According to r2SCAN meta-GGA, CrNi3Pd (P-1) has a net magnetic moment μ of 0.33 Bohr magnetons per atom.

According to r2SCAN meta-GGA, Mg4CoIn (Immm) has a net magnetic moment μ of 0.00 Bohr magnetons per atom.